When AsKS₅Sn (#55) is calculated with r2SCAN+rVV10, the rms displacement u_rms of K along [100] at T = 298 K is 0.235 Å, the rms displacement of K along the b axis at 298 K is 0.213 Å, the u_rms,∥c(K, 298 K) is 0.182 Å, the rms displacement u_rms of Sn along [100] at T = 298 K is 0.145 Å, the rms displacement of Sn along the b axis at 298 K is 0.133 Å and the u_rms,∥c(Sn, 298 K) is 0.110 Å. When AsPSc₂ (#166) is calculated with r²SCAN, the magnetization M is 0.00 μ_B/atom. When an Al(Ga)-N(O) pair in GaInO₄Zn (#10) (ordered alloy phase) is calculated with HSE, the metastable (+3/+2) thermodynamic transition level above the valence band edge is 0.68 eV, the metastable (+3/+2) thermodynamic transition level below the conduction band edge is 2.31 eV, the metastable (+2/+1) thermodynamic transition level above the valence band edge is 1.27 eV, the metastable (+2/+1) thermodynamic transition level below the conduction band edge is 1.71 eV, the metastable (+1/0) thermodynamic transition level above the valence band edge is 0.93 eV and the metastable donor ionization energy (+1/0) is 2.05 eV. When Au₄Ta₃ (#139) is calculated with r²SCAN, the R at λ = 450 nm is 47 %, the R at λ = 550 nm is 48 %, the R at λ = 633 nm is 51 % and the R at λ = 650 nm is 51 %. When Cd₂Se₃TeZn₂ (#5) is calculated with HSE, the V/N is 27.3 Å3/atom. We ran r²SCAN on S₅Ta₃ (#1) and found that its density of states at the Fermi level with spin-orbit coupling is 0.05 per eV per atom and its atomization energy per atom with SOC is 5.88 eV atom⁻¹. When monoclinic O₄WZn is calculated with r2SCANh, the formation energy per atom is -2.13 eV atom⁻¹. In the lab, O4WZn (P2/c) shows a formation enthalpy of -1230.9 kJ/mol (monoclinic, 298 K). When SScSeY (#160) is calculated with r²SCAN, the D(EF) is 0.14 per eV per atom. We ran r²SCAN on BiC₂PZr₄ (#187) and found that its EFG Vzz (P) is -0.81 ×10²¹ V/m² and its quadrupole asymmetry parameter for phosphorus is 0.00. We ran r²SCAN on Ba₆In₂P (#14) and found that its formation energy per atom is -0.58 eV atom⁻¹. We ran a dielectric-dependent hybrid + SOC on the BaTiO₃/LaAl₀.₇₅Lu₀.₂₅O₃ heterojunction grown on SrTiO₃(001) (remark: this method failed a lab check: barrier for electrons) and found that its conduction band offset Ec(LaAl₀.₇₅Lu₀.₂₅O₃) − Ec(BaTiO₃) is 2.862 eV. When the neutral point defect V(Fe) in trirutile Fe₂O₆Te (under iron-rich conditions) is calculated with r2SCAN+U, the change in net magnetic moment is 4 Bohr magnetons. We ran r²SCAN on Sc3V3Ru10B4 (Amm2) and found that its D(EF) is 0.64 per eV per atom. We ran GGA-PBEsol on famatinite-type AsCu₃Se₄ (under uniaxial strain of +1.6% in the [001] direction) and found that its V/N is 21.1 Å3/atom. When RaMnOsO6 (C2) is calculated with r2SCAN+U shifted to the HSE06 gap, the static refractive index n(0) is 2.47, the ε_inf is 6.10, the real refractive index (589 nm) is 1.87, the long-wavelength birefringence is 0.454, the double refraction for 589 nm light is 0.840 and the absorption threshold for vertical transitions at α = 1 μm⁻¹ is 1.59 eV. When GaTi₂Zr (#123) is calculated with r²SCAN, the Zr 4d orbital occupancy per atom is 3.3, the occupied Zr 4d band center relative to the Fermi level is -1.81 eV, the Ti 3d orbital occupancy per atom is 2.8, the occupied Ti 3d band center relative to the Fermi level is -1.50 eV, the Ga 4s orbital occupancy per atom is 1.2 and the occupied Ga 4s band center relative to the Fermi level is -7.05 eV.